DFT results

Calculations on Rb2UI4Br2 (C2/m) with r2SCAN+U yield an energy above the convex hull of 19 meV/atom and a crystal density of 4.58 g cm⁻³.
Calculations on a 2D form of Sn₃Ge₃S₄Se₈ with WC yield a m_h* (harmonic average over directions) of 0.354 m_0.
With r2SCAN meta-GGA, we obtain for orthorhombic Sr₂Au₃Ga (Fmmm, #69) a real part of the relative permittivity at 633 nm of -9.1 and an imaginary relative permittivity (2nk) at 633 nm of 14.
Calculations on tetragonal NdZn₁₁ (I4₁/amd, #141) with r2SCAN meta-GGA yield a volume-normalized absorption cross section of a small nanosphere in water (400–700 nm) of 7.6 μm²/μm³ and a volume-normalized absorption cross section of a small nanosphere in water (700–1350 nm) of 3.2 μm²/μm³.
Calculations on monoclinic Hf(AsO₄)F (C2/m, #12) with r2SCAN meta-GGA yield an atomic volume of 12.8 Å3/atom.
With r2SCAN with spin–orbit coupling, we obtain for negative charge carriers (e⁻) in mixed-valence perovskite CsAuCl₃ (remark: The undoped crystal's own electrons and holes change the coefficient by 10 μV/K or more up to 10¹⁸ per cm³ at 600 K and up to 10¹⁹ at 900 K, and the second set's often at heavier doping and lower temperature too. Those values hang on the gap, and on giving electrons and holes the same relaxation time. r2SCAN usually makes a gap too narrow. HSE06 gives these bands a gap of 0.94 eV) a max. power factor/τ (T = 300 K) of 21 ×10¹⁰ W/(m K² s), a max. power factor/τ (T = 600 K) of 36 ×10¹⁰ W/(m K² s) and a max. power factor/τ (T = 900 K) of 47 ×10¹⁰ W/(m K² s).
Calculations on Ca2TaWO6 (P21/c) with r2SCAN+U yield a B_0 of 177 GPa.
Calculations on rhombohedral AuSnGeAs (R3m, #160) with r2SCAN+rVV10 yield a spectral reflectance R(λ) at 450 nm of 39 %, a spectral reflectance R(λ) at 550 nm of 45 %, a spectral reflectance R(λ) at 633 nm of 43 % and a spectral reflectance R(λ) at 650 nm of 43 %.
Calculations on TiB₂ (101̄1) [P6/mmm] deposited on C (0001) [P6₃/mmc] with r2SCAN+rVV10 yield a work per unit area to separate the interface into two free surfaces of 0.429 J/m^2, a d_min (film–substrate) of 3.25 angstrom and a ΔΦ (TiB₂ relative to C) of 0.314 eV.
With r2SCAN+rVV10, we obtain for the rhombohedral Rb₂HfW₃O₁₂(213̄1) surface (R3̄m, #166) a surface energy σ of 0.81 J/m^2.
With r2SCAN meta-GGA, we obtain for rhombohedral Fe₃S₈ (R3̄, #148) an average Fe Bader charge of 0.87 e and an average S Bader charge of -0.33 e.
Calculations on KNaCo2Cl6 (C2/c) with r2SCAN+U+rVV10 yield a total magnetic moment per atom of 0.00 Bohr magnetons per atom.
With r2SCAN meta-GGA, we obtain for tetragonal Sr₃Ge₂O₇ (I4/mmm, #139) a B_0 of 152 GPa.
With r2SCAN+rVV10, we obtain for monoclinic C₁₂H₁₅NO₈S (P2₁, #4) an energy offset between the first and second valence bands of 0.00 eV.
Calculations on the Cu_{Ba} defect in tetragonal BaTiO₃ with HSE06 hybrid DFT (remark: By its imaginary polar vibration the perfect crystal would distort at 0 K, and these numbers are for the undistorted form) yield a PL FWHM (300 K, electron capture, initial charge +1) of 0.74 eV.
Calculations on PtHfTeSe6 (P3m1) with r2SCAN+rVV10 yield a heat of formation of -0.65 eV atom⁻¹.
Calculations on LaMg2Au4In (R-3m) with r2SCAN meta-GGA yield an atomic volume of 21.4 Å3/atom.
Calculations on a ZnₓMg₁₋ₓSe (x = 0.75)/Ge heterostructure, pseudomorphic on AlAs(110) with HSE06 with spin–orbit coupling yield a valence-band edge of Zn₀.₇₅Mg₀.₂₅Se above that of Ge of -1.73 eV, a calculated band gap E_g of Zn₀.₇₅Mg₀.₂₅Se of 2.55 eV and a calculated band gap E_g of Ge of 0.670 eV.
With HSE06 hybrid DFT, we obtain for tetragonal Y₂ZnIn (P4/mmm, #123) a density of electronic states g(E) within roughly 0.4 eV on either side of the Fermi level of 0.500 states/eV per atom.
With r2SCAN+U, we obtain for monoclinic CuFe₃(PO₄)₄ (Pm, #6) a NN P–O separation of 1.51 angstrom, a NN Cu–O separation of 1.91 angstrom and a NN Fe–O separation of 1.91 angstrom.
With r2SCAN+rVV10 with HSE06 band edges, we obtain for the V_{Sb} defect in rhombohedral SrLaSbTe (R3m, #160) (remark: further charges may be stable) a transition level ε(+3/+2) measured from the VBM of 0.07 eV, a transition level ε(+3/+2) measured down from the CBM of 0.84 eV, a transition level ε(+2/+1) measured from the VBM of 0.85 eV, a transition level ε(+2/+1) measured down from the CBM of 0.07 eV, a transition level ε(+1/0) measured from the VBM of 0.90 eV and a transition level ε(+1/0) measured down from the CBM of 0.01 eV.
With r2SCAN meta-GGA, we obtain for RuIrCu (P4/nmm) an interband imaginary permittivity ε″ at 3 eV of 19 and an interband imaginary permittivity ε″ at 5 eV of 5.9.
Calculations on tetragonal ZnNi₂O₄ (I4₁/a, #88) with r2SCAN meta-GGA yield a NN Ni–O separation of 1.88 angstrom and a NN Zn–O separation of 1.95 angstrom.
With r2SCAN+rVV10, we obtain for TiN(001) on ZrSi(210) (FeB structure) a reversible work per unit area to separate the interface into two free surfaces of 1.76 J/m^2, an effective work of adhesion min(W_sep, 2γ_metal) of 1.76 J/m^2, a Young's contact angle of 91 degrees and an interface spacing of 2.26 angstrom.
With r2SCAN meta-GGA, we obtain for tetragonal ZrCuGe₂ (P4/nmm, #129) a n(Zr 4d) per atom summed over filled states of 3.2, a band center ε_4d − E_F of occupied Zr states of -2.22 eV, a n(Cu 3d) per atom summed over filled states of 9.7, a band center ε_3d − E_F of occupied Cu states of -3.33 eV, a n(Ge 4s) per atom summed over filled states of 1.4 and a band center ε_4s − E_F of occupied Ge states of -8.67 eV.
Calculations on monoclinic SnHSe₂ (Pm, #6) with r2SCAN+rVV10 shifted to the HSE06 gap yield a calculated offset of the absorption onset above the band gap of 0.51 eV, a direct absorption edge (α = 10 μm⁻¹) of 1.95 eV, a linear absorption coefficient (direct transitions, 589 nm) of 9.4 per μm and an ideal solar cell efficiency η (thickness L = 0.5 μm, direct absorption) of 7.8 %.
With r2SCANh, we obtain for NiO (Fm-3m) a maximum atomic magnetic moment μ_max of 1.65 μB, a volume magnetization μ_0M of 0.00 T and an energy change from FM to the most stable non-FM ordering of -122 meV per magnetic atom. As measured, it has an ordered moment of 2 μB (for Ni, bulk).
Calculations on tetragonal SrCaAu₂ (P4/mmm, #123) with r2SCAN meta-GGA yield an average Sr Bader charge of 1.34 e, an average Ca Bader charge of 1.39 e and an average Au Bader charge of -1.37 e.
Calculations on hexagonal La₃RhAg₂In₃ (P6̄2m, #189) with r2SCAN meta-GGA yield an electric field gradient V_zz at La of 7.08 ×10²¹ V/m², a η of the EFG at La of 0.12, a La NQCC (absolute value) of 35.3 MHz, a highest NQR transition frequency for La of 7.55 MHz, an electric field gradient V_zz at Rh of -5.88 ×10²¹ V/m² and a η of the EFG at Rh of 0.00.
Calculations on wurtzite AlN (P6₃mc, #186) with HSE06 hybrid DFT yield a clamped-ion dielectric permittivity ε(∞) of 4.15, an optical refractive index of 2.04, a birefringence Δn of 0.044, a below-gap reflectance of 0.117 and an α_el of 2.54 Å³ per formula unit. In experiments on AlN (P63mc), the electronic permittivity is 4.6 and the refractive index is 2.1 (wurtzite, at 555 nm, 300 K).
With r2SCAN meta-GGA, we obtain for ilmenite MgSnO₃ a B_0 of 160 GPa.
With r2SCAN meta-GGA, we obtain for monoclinic V₃MnIr₆ (P2₁/m, #11) a calculated band gap with SOC of 0.00 eV.